Within r2SCAN, the (110) face of cubic BaF₂ (Fm3̄m) (top layer half a layer of BaF₂, then BaF₂) is found to have a Δz of surface Ba (positive away from the slab center) of -0.17 angstrom and a Δz of surface F (positive away from the slab center) of -0.09 angstrom.
Within r2SCAN, the (0001) face of 3R-CaSi₂ (top layer half a layer of Ca, then Si) is found to have a Δz of surface Ca (positive away from the slab center) of -0.20 angstrom.
Within r2SCAN, the (110) face of monoclinic Ca₅Au₂ (C2/c) (top layer Ca, then Au) is found to have a Δz of surface Ca (positive away from the slab center) of -0.33 angstrom.
The (110) face of L12 Ti₃Al (top layer half a layer of TiAl, then 2 Ti) was studied in r2SCAN, where its Δz of surface Ti (positive away from the slab center) equals -0.14 angstrom and its Δz of surface Al (positive away from the slab center) equals -0.03 angstrom.
Within r2SCAN, the (100) surface of HoCu4Ag (F-43m) (ending in half a plane of Ag over 2 Cu) is found to have a Δz of surface Ag (positive away from the slab center) of -0.25 angstrom.
Within r2SCAN, the (0001) surface of hexagonal Mn5Si3 (P63/mcm) (ending in half a plane of Mn over Mn3Si3) is found to have a Δz of surface Mn (positive away from the slab center) of 0.01 angstrom.
The (101̄2) face of trigonal Sc₃AsP₂ (P3̄m1) (top layer Sc₃AsP₂, then Sc₃AsP₂) was studied in r2SCAN, where its Δz of surface Sc (positive away from the slab center) equals -0.10 angstrom, its Δz of surface P (positive away from the slab center) equals 0.04 angstrom and its Δz of surface As (positive away from the slab center) equals 0.14 angstrom.
Within r2SCAN, the (101) surface of CuS2 (Pnnm) (ending in S over Cu) is found to have a Δz of surface S (positive away from the slab center) of 0.03 angstrom.
Within r2SCAN+U, the (001) face of monoclinic Sr₃NiInO₆ (C2/c) (top layer half a layer of Ni, then O) is found to have a Δz of surface Ni (positive away from the slab center) of -0.17 angstrom.
The (001) face of orthorhombic GdRhSi (Pnma) (top layer half a layer of Si, then half a layer of Rh, half a layer of Rh, half a layer of Si and Gd) was studied in r2SCAN, where its Δz of surface Si (positive away from the slab center) equals -0.32 angstrom.
The (101) face of orthorhombic BaSrMnSe₃ (Pnma) (top layer Sr, then 2 Se and BaSe) was studied in r2SCAN+rVV10, where its Δz of surface Sr (positive away from the slab center) equals -0.63 angstrom.
The (101) face of tetragonal WSi₂ (top layer Si, then W) was studied in r2SCAN, where its Δz of surface Si (positive away from the slab center) equals -0.12 angstrom.
The (0001) face of hexagonal Ba₅In₂Al₂IrO₁₃Cl (P6₃/mmc) (top layer half a layer of BaOCl, then Al) was studied in r2SCAN, where its Δz of surface Ba (positive away from the slab center) equals -0.24 angstrom, its Δz of surface O (positive away from the slab center) equals -0.31 angstrom and its Δz of surface Cl (positive away from the slab center) equals 0.34 angstrom.
The (001) face of tetragonal AgCu₂SbSe₄ (I4̄2m) (top layer half a layer of Cu, then 2 Se) was studied in r2SCAN, where its Δz of surface Cu (positive away from the slab center) equals -1.24 angstrom.
The (001) face of monoclinic HgIn₄Te₂Se (P2/m) (top layer half a layer of HgTe, then 2 In) was studied in r2SCAN+rVV10, where its Δz of surface Hg (positive away from the slab center) equals -0.10 angstrom and its Δz of surface Te (positive away from the slab center) equals 0.04 angstrom.
The (001) face of orthorhombic La₃Cu (Cmcm) (top layer La, then LaCu) was studied in r2SCAN, where its Δz of surface La (positive away from the slab center) equals -0.46 angstrom.
The (100) face of triclinic CuZrF₆ (P1̄) (top layer half a layer of Cu, then F) was studied in r2SCAN, where its Δz of surface Cu (positive away from the slab center) equals -1.50 angstrom.
The (301) face of monoclinic Ti₅N₂ (C2/c) (top layer Ti₀.₅N₀.₅ (out of Ti₃N₂), then half a layer of Ti, half a layer of Ti, Ti₂.₅N₁.₅ (out of Ti₃N₂) and Ti) was studied in r2SCAN, where its Δz of surface Ti (positive away from the slab center) equals -0.21 angstrom and its Δz of surface N (positive away from the slab center) equals -0.11 angstrom.
The (101) face of tetragonal Ba₂Mn₂OSe₂F₂ (I4/mmm) (top layer half a layer of MnO, then Ba) was studied in r2SCAN, where its Δz of surface Mn (positive away from the slab center) equals -0.42 angstrom and its Δz of surface O (positive away from the slab center) equals -0.30 angstrom.
Within r2SCAN, the (001) surface of Ca2Ge (Pnma) (ending in Ca over Ge) is found to have a Δz of surface Ca (positive away from the slab center) of -0.17 angstrom.
Within r2SCAN, the (013) face of orthorhombic Sc₃Mg₄Al (Immm) (top layer half a layer of Al, then Mg) is found to have a Δz of surface Al (positive away from the slab center) of -0.43 angstrom.
The (101̄0) face of hexagonal AlZr₄N₃ (P6₃/mmc) (top layer Al (out of AlZr₂N₂), then 2 Zr (out of Zr₄N₂), 2 N (out of AlZr₂N₂), AlZr₂ (out of AlZr₂N₂), Zr₂N₂ (out of Zr₄N₂), Zr₂N₂ (out of AlZr₂N₂) and AlZr₂N₂) was studied in r2SCAN, where its Δz of surface Al (positive away from the slab center) equals -0.47 angstrom.
The (110) face of cubic Ca₃GeN (Pm3̄m) (top layer half a layer of Ca, then CaGeN) was studied in r2SCAN, where its Δz of surface Ca (positive away from the slab center) equals -0.46 angstrom.
The (001) surface of CaNiSn2 (Cmcm) (ending in Sn over CaNi) was studied in r2SCAN, where its Δz of surface Sn (positive away from the slab center) equals -0.13 angstrom.